Simulation summary

Sr2IrO4 in I41/acd by DFT (r2SCAN) => phonon entropy at 50 K 16.8 J/(mol K), phonon entropy at 100 K 53.9 J/(mol K), phonon entropy at 200 K 124.6 J/(mol K), phonon entropy at 298 K 178.5 J/(mol K), phonon entropy at 600 K 289.1 J/(mol K), phonon entropy at 1000 K 375.2 J/(mol K)
MnFeSe$_{2}$ in P$\bar{4}$m2 by r2SCAN+rVV10 => Cv (T = 50 K) 30.8 J/(mol K), Cv (T = 100 K) 63.6 J/(mol K), Cv (T = 200 K) 87.6 J/(mol K), Cv (T = 298 K) 94.0 J/(mol K), Cv (T = 600 K) 98.4 J/(mol K), Cv (T = 1000 K) 99.2 J/(mol K)
Er$_{4}$NiGa$_{12}$ in Im$\bar{3}$m by DFT (r2SCAN) => energy above the ground-state hull 3 meV/atom, DOS(E$_{F}$) 0.16 per eV per atom, bare linear specific-heat coefficient γ$_{b}$ 6.6 mJ/(mol K²), density 8.60 g/cc
ordered In$_{0.5}$Al$_{0.5}$S in C2/m by r2SCAN+rVV10 => Cv (T = 50 K) 14.2 J/(mol K), Cv (T = 100 K) 26.0 J/(mol K), Cv (T = 200 K) 38.4 J/(mol K), Cv (T = 298 K) 43.8 J/(mol K), Cv (T = 600 K) 48.2 J/(mol K), Cv (T = 1000 K) 49.2 J/(mol K)